Computed values

compound, symmetry, functional, remark, result
tetragonal Sr₂PdPt₃Sn₄, "P4̄m2, #115", DFT-r2SCAN, -, volume of the conventional unit cell (Z = 1) 231.7 Å³; volume per atom 23.17 Å³
rhombohedral Mg₅S₄Se, "R3m, #160", DFT-HSE06, -, "cell volume (hexagonal axes, 30 atoms) 702.0 Å³"
MgAl2Si2, P-3m1, optB86b-vdW, -, volume of the conventional unit cell 95.70 Å³; number of atoms in the cell 5
ramsdellite TiO₂, -, DFT-HSE06, -, unit cell volume 136.5 Å³; number of formula units Z 4; volume per atom 11.38 Å³
CdAsS2Br, C2/m, r2SCAN+D4, -, volume of the conventional unit cell 470.8 Å³; number of formula units Z 4
orthorhombic BaSnZr₂O₆, "Pmm2, #25", DFT (LDA), -, unit cell volume (Z = 1) 140.4 Å³; volume per atom 14.04 Å³
monoclinic LiBaMg₁₁, "C2/m, #12", r2SCAN+rVV10, -, cell volume (26 atoms) 650.8 Å³
cubic Hf₃Sn, "Pm3̄n, #223", DFT-HSE06, -, cell volume V (8 atoms) 174.5 Å³
rhombohedral Bi₂MgSnO₆, "R3, #146", HSEsol, -, "volume of the conventional unit cell (hexagonal axes, Z = 3) 390.6 Å³"
orthorhombic CaTiF₅, "Immm, #71", DFT-r2SCAN, not the ground state, unit cell volume 215.9 Å³; number of atoms in the cell 14
orthorhombic MgGaF₅, "C222₁, #20", DFT-r2SCAN, -, unit-cell volume (28 atoms) 306.9 Å³
trigonal RePtAl₃, "P3m1, #156", DFT-r2SCAN, -, unit cell volume (5 atoms) 80.55 Å³
tetragonal LuRhIn₅, "P4/mmm, #123", DFT-r2SCAN, -, unit cell volume 156.2 Å³; number of atoms in the cell 7
tetragonal Hf₃Fe₂In, "P4/mmm, #123", PET-OMat-S (machine-learned potential), -, unit cell volume 106.2 Å³; number of formula units Z 1; volume per atom 17.70 Å³
Al2SnSi2O8, P-3, DFT-r2SCAN, -, unit cell volume (Z = 1) 176.8 Å³
Al3As2P, Imm2, DFT-PBEsol, -, volume of the unit cell 264.0 Å³; number of formula units Z 2; volume per atom 22.00 Å³
monoclinic Hf₃VO₈, "Cm, #8", DFT-PBE, -, volume of the unit cell (Z = 2) 336.2 Å³
cubic KSbN₂, "Fd3̄m, #227", r2SCAN+rVV10, -, conventional cell volume 686.2 Å³; number of atoms in the cell 32
tetragonal TbPO₄, -, "PBEsol, at 300 K with vibrations, on the crystal relaxed again in that", -, unit cell volume (24 atoms) 290.4 Å³
tetragonal Co₂NbSi₂, "I4/mmm, #139", DFT-PBEsol, -, conventional cell volume (10 atoms) 124.8 Å³
SrFeCdBi, I4/mmm, MACE-MPA-0 (machine-learned potential), -, unit-cell volume 434.1 Å³; number of atoms in the cell 16
tetragonal InAl₂NAs₂, "I4̄m2, #119", SCAN+rVV10, -, unit-cell volume (12 atoms) 226.5 Å³
AlGa3N4, Amm2, N12, -, unit cell volume 182.5 Å³; number of formula units Z 2
trigonal SiBiTe₃, "P3̄1m, #162", rev-vdW-DF2, -, unit cell volume (10 atoms) 335.0 Å³
monoclinic NiIn₂Sb₃, "C2/c, #15", DFT-r2SCAN, -, unit cell volume (48 atoms) 1194 Å³; volume per atom 24.88 Å³
hexagonal InMoS₂, "P6̄m2, #187", DFT-PBEsol, -, unit cell volume 78.40 Å³; number of atoms in the cell 4
tetragonal YTh₂SiN₅, "P4/ncc, #130", DFT-r2SCAN, -, conventional cell volume (Z = 4) 514.4 Å³
monoclinic Ag₂CuIn₂, "C2/m, #12", DFT-r2SCAN, -, volume of the conventional unit cell 187.2 Å³; number of formula units Z 2
tetragonal ZrAgSi₂, "P4/nmm, #129", DFT-r2SCAN, -, cell volume V (8 atoms) 136.0 Å³
Sr2O5I, C2, SevenNet-0 (machine-learned potential), -, volume of the conventional unit cell (16 atoms) 300.8 Å³
tetragonal Ti₅CoRh₄, "P4/mmm, #123", DFT-r2SCAN, -, volume of the unit cell 144.9 Å³; number of formula units Z 1; volume per atom 14.49 Å³
orthorhombic SrCoNb₂N₄, "Cmcm, #63", DFT-r2SCAN, -, unit-cell volume 375.4 Å³; number of formula units Z 4